Simulation summary

According to r2SCAN, silver lead bismuth fluoride (AgPbBiF₆) [P3̄1c] has an electron effective mass in the ab plane of 1.1 mₑ and an effective mass of electrons along the crystallographic c axis of 1.1 mₑ.
According to r2SCAN+rVV10, calcium magnesium bromide (CaMgBr₄) [P2/m] has an electron mass parallel to the b-axis of 0.33 mₑ, a CB effective mass me* at 10° from the a* direction of 0.38 mₑ and an electron effective mass at 10° from the c axis of 0.55 mₑ.
At the r2SCAN+rVV10 level, C₁₄H₁₄Cl₂Zr [C2/c] shows an electron mass 10° off the ab-plane normal of 13 mₑ, an electron mass parallel to the b-axis of 15 mₑ and an electron m* at 10° relative to the a axis of 28 mₑ.
According to r2SCAN+rVV10, Na3Ba3Sb2As [P-62m] has an electron effective mass in the ab plane of 0.50 mₑ and an effective mass of electrons along the crystallographic c axis of 0.22 mₑ.
At the r2SCAN+U level, strontium calcium vanadium oxide (Sr₃CaV₄O₁₂) [P2/m] shows a me* at 31° from [101] of 0.47 mₑ and a me* at 6° from [101̄] of 0.50 mₑ.
At the r2SCAN+rVV10 level, C₂H₈Cl₂CoN₄S₂ [Cc] shows an electron m* at 2° relative to the a axis of 8.1 mₑ and an electron mass parallel to the b-axis of 9.1 mₑ.
According to r2SCAN+U, thallium strontium uranium chloride (TlSrUCl₆) [P3̄1c] has an electron effective mass in the ab plane of 4.0 mₑ and an effective mass of electrons along the crystallographic c axis of 5.7 mₑ.
At the r2SCAN+rVV10 level, NdTbH₂I₄ [P6̄m2] shows an electron effective mass in the ab plane of 1.4 mₑ and an effective mass of electrons along the crystallographic c axis of 0.65 mₑ.
According to r2SCAN+rVV10, Rb2Hg2Te2S [C2/m] has an electron mass parallel to the b-axis of 0.16 mₑ, a CB effective mass me* at 4° from the a* direction of 0.27 mₑ and an electron effective mass at 4° from the c axis of 2.8 mₑ.
At the r2SCAN level, La₂(CN₂)NBr [Cmmm] shows an effective mass of electrons along the crystallographic c axis of 0.84 mₑ, an effective mass of electrons along the crystallographic a axis of 0.97 mₑ and an electron mass parallel to the b-axis of 1.1 mₑ.
According to r2SCAN+rVV10, cesium lutetium telluride (CsLuTe₂) [P6₃/mmc] has an electron effective mass in the ab plane of 0.40 mₑ and an effective mass of electrons along the crystallographic c axis of 0.56 mₑ.
According to r2SCAN+rVV10, K₂CdZr(C₂O₄)₄·8H₂O [I4̄] has an electron effective mass in the ab plane of 8.9 mₑ.
According to r2SCAN+rVV10, BaTcBr6 [C2/m] has a me* at 8° from [101] of 4.5 mₑ, an electron mass parallel to the b-axis of 5.9 mₑ and a me* at 6° from [101̄] of 6.4 mₑ.
At the r2SCAN+rVV10 level, potassium gold neptunium telluride (KAuNpTe₃) [Cmcm] shows an effective mass of electrons along the crystallographic a axis of 2.1 mₑ, an effective mass of electrons along the crystallographic c axis of 4.2 mₑ and an electron mass parallel to the b-axis of 9.6 mₑ.
According to r2SCAN, AcP₂O₆Cl [C2/c] has an effective mass of electrons along the crystallographic c axis of 0.69 mₑ, an effective mass of electrons along the crystallographic a axis of 0.88 mₑ and an electron mass parallel to the b-axis of 3.1 mₑ.
At the r2SCAN+rVV10 level, strontium plutonium chloride (SrPuCl₄) [C2/c] shows an effective mass of electrons along the crystallographic c axis of 0.79 mₑ.